Simulation summary

r2SCAN+rVV10 gives TlSbO3 in P-31c, trigonal a mean Bader basin volume (Tl) of 30.3 Å³, a mean Bader basin volume (Sb) of 9.2 Å³ and a mean Bader basin volume (O) of 15.0 Å³.

r2SCAN+rVV10 predicts that C20H22CuN4O8 in P-1, triclinic has a mean Bader basin volume (N) of 13.0 Å³, a mean Bader basin volume (H) of 4.2 Å³, a mean Bader basin volume (Cu) of 9.8 Å³, a mean Bader basin volume (C) of 9.2 Å³ and a mean Bader basin volume (O) of 16.7 Å³.

r2SCAN meta-GGA predicts that AgRhSc2 in Fm-3m, cubic has a mean Bader basin volume (Sc) of 11.0 Å³, a mean Bader basin volume (Rh) of 27.0 Å³ and a mean Bader basin volume (Ag) of 23.4 Å³.

r2SCAN meta-GGA gives Pd2Ta3 in I4/mmm, tetragonal a mean Bader basin volume (Ta) of 16.2 Å³ and a mean Bader basin volume (Pd) of 17.5 Å³.

r2SCAN meta-GGA gives Ti4VSe8 in C2/m a mean Bader basin volume (Ti) of 9.8 Å³, a mean Bader basin volume (V) of 11.3 Å³ and a mean Bader basin volume (Se) of 27.8 Å³.

r2SCAN+U predicts that double perovskite CrCa2SbO6 has a mean Bader basin volume (Ca) of 11.2 Å³, a mean Bader basin volume (Cr) of 7.7 Å³, a mean Bader basin volume (Sb) of 8.6 Å³ and a mean Bader basin volume (O) of 12.6 Å³.

r2SCAN meta-GGA predicts that Zr2FeIn in P4/mmm has a mean Bader basin volume (Zr) of 16.6 Å³, a mean Bader basin volume (Fe) of 18.9 Å³ and a mean Bader basin volume (In) of 26.2 Å³.

r2SCAN meta-GGA predicts that Au8Mg2Ge in Immm, orthorhombic has a mean Bader basin volume (Mg) of 5.6 Å³, a mean Bader basin volume (Au) of 21.5 Å³ and a mean Bader basin volume (Ge) of 13.2 Å³.

r2SCAN meta-GGA gives Cu3NiCa2Ge4 in P-4m2, tetragonal a mean Bader basin volume (Ca) of 13.5 Å³, a mean Bader basin volume (Ni) of 15.2 Å³, a mean Bader basin volume (Cu) of 15.7 Å³ and a mean Bader basin volume (Ge) of 20.2 Å³.

r2SCAN meta-GGA gives ZnCa2N2 in I4/mmm, tetragonal a mean Bader basin volume (Ca) of 12.8 Å³, a mean Bader basin volume (Zn) of 18.9 Å³ and a mean Bader basin volume (N) of 17.6 Å³.

r2SCAN+U+rVV10 gives KCoRhCl6 in C2 a mean Bader basin volume (K) of 21.7 Å³, a mean Bader basin volume (Co) of 10.5 Å³, a mean Bader basin volume (Rh) of 13.2 Å³ and a mean Bader basin volume (Cl) of 29.0 Å³.

r2SCAN meta-GGA predicts that Ba3Mg2In4 in C2/m has a mean Bader basin volume (Ba) of 31.7 Å³, a mean Bader basin volume (Mg) of 13.5 Å³ and a mean Bader basin volume (In) of 47.7 Å³.

r2SCAN+rVV10 gives YTlNaCl5 in C2/c, monoclinic a mean Bader basin volume (Na) of 10.1 Å³, a mean Bader basin volume (Tl) of 33.4 Å³, a mean Bader basin volume (Y) of 13.9 Å³ and a mean Bader basin volume (Cl) of 35.1 Å³.

r2SCAN+rVV10 predicts that AgY2RbS4 in Cmcm, orthorhombic has a mean Bader basin volume (Rb) of 25.1 Å³, a mean Bader basin volume (Ag) of 19.1 Å³, a mean Bader basin volume (Y) of 14.8 Å³ and a mean Bader basin volume (S) of 30.1 Å³.

r2SCAN meta-GGA gives V8Ti in I4/mmm, tetragonal a mean Bader basin volume (Ti) of 11.4 Å³ and a mean Bader basin volume (V) of 14.2 Å³.

r2SCAN meta-GGA predicts that Sc6Ir5In in Immm has a mean Bader basin volume (Sc) of 9.9 Å³, a mean Bader basin volume (Ir) of 25.5 Å³ and a mean Bader basin volume (In) of 21.6 Å³.

r2SCAN meta-GGA predicts that Y4P3Te in P63/mmc, hexagonal has a mean Bader basin volume (Y) of 15.5 Å³, a mean Bader basin volume (P) of 31.3 Å³ and a mean Bader basin volume (Te) of 39.5 Å³.

r2SCAN meta-GGA gives GdYO4H2 in Pm, monoclinic a mean Bader basin volume (Gd) of 14.5 Å³, a mean Bader basin volume (Y) of 12.5 Å³, a mean Bader basin volume (O) of 14.6 Å³ and a mean Bader basin volume (H) of 2.6 Å³.

r2SCAN meta-GGA gives ZrTiN2 in I41/amd a mean Bader basin volume (Zr) of 10.7 Å³, a mean Bader basin volume (Ti) of 8.5 Å³ and a mean Bader basin volume (N) of 12.2 Å³.

r2SCAN meta-GGA gives InZr4C2 in R-3m, rhombohedral a mean Bader basin volume (Zr) of 16.7 Å³, a mean Bader basin volume (In) of 29.3 Å³ and a mean Bader basin volume (C) of 14.8 Å³.

r2SCAN+U predicts that CrCuTeO6 in P42nm, tetragonal has a mean Bader basin volume (Cu) of 7.8 Å³, a mean Bader basin volume (Cr) of 7.4 Å³, a mean Bader basin volume (Te) of 8.5 Å³ and a mean Bader basin volume (O) of 11.5 Å³.

r2SCAN meta-GGA predicts that PtLaGe3 in P2/m, monoclinic has a mean Bader basin volume (La) of 21.8 Å³, a mean Bader basin volume (Pt) of 23.4 Å³ and a mean Bader basin volume (Ge) of 20.0 Å³.

r2SCAN+rVV10 gives LaGeTe3 in P21/c, monoclinic a mean Bader basin volume (La) of 24.0 Å³, a mean Bader basin volume (Ge) of 19.0 Å³ and a mean Bader basin volume (Te) of 40.0 Å³.

r2SCAN+U predicts that V2FeCuO7 in C2, monoclinic has a mean Bader basin volume (Cu) of 11.8 Å³, a mean Bader basin volume (Fe) of 7.6 Å³, a mean Bader basin volume (V) of 7.3 Å³ and a mean Bader basin volume (O) of 14.0 Å³.